Compound & Symmetry & Functional & Isochoric heat capacity C$_{V}$ at T = 50 K [J/(mol K)] & Isochoric heat capacity C$_{V}$ at T = 100 K [J/(mol K)] & Isochoric heat capacity C$_{V}$ at T = 200 K [J/(mol K)] & Isochoric heat capacity C$_{V}$ at T = 298 K [J/(mol K)] & Isochoric heat capacity C$_{V}$ at T = 600 K [J/(mol K)] & Isochoric heat capacity C$_{V}$ at T = 1000 K [J/(mol K)] & expt. \\
\hline
CoMnTeO6 & P42nm & r2SCAN+U & 12.6 & 52.2 & 122.4 & 162.9 & 205.2 & 216.9 & - \\
PdBa$_{6}$Se$_{5}$ & C2/m & r2SCAN+rVV10 & 172 & 256 & 287 & 294 & 298 & 299 & - \\
Ni$_{2}$LaP$_{2}$ & I4/mmm & r2SCAN meta-GGA & 33.0 & 71.0 & 104.0 & 114.5 & 122.0 & 123.5 & - \\
BaFe$_{2}$Se$_{4}$O$_{12}$ & P2/c & r2SCAN+U & 78 & 177 & 296 & 363 & 437 & 460 & - \\
AgSCN & C2/c & r2SCAN meta-GGA & 32.8 & 51.6 & 69.6 & 78.4 & 88.4 & 93.6 & heat capacity = 15 cal/(mol K) (thiocyanate, 298 K) \\
BaMgGe & P4/nmm & r2SCAN meta-GGA & 29.7 & 53.7 & 68.1 & 71.7 & 74.1 & 74.4 & - \\
YbLiF$_{4}$ & I4$_{1}$/a & r2SCAN meta-GGA & 19.2 & 54.0 & 103.8 & 125.4 & 142.8 & 147.0 & - \\
Tl2PdCl6 & Fm-3m & r2SCAN+rVV10 & 99.0 & 153.9 & 198.0 & 211.5 & 221.4 & 223.2 & - \\